compound	symmetry	theory	remark	top optical phonon [cm-1]
TiNb$_2$Si$_2$C$_5$	P3m1, no. 156	DFT (r2SCAN)	without LO-TO splitting	794
BeCdSi$_2$As$_4$	I-4, no. 82	hybrid DFT (HSE06)	without LO-TO splitting	481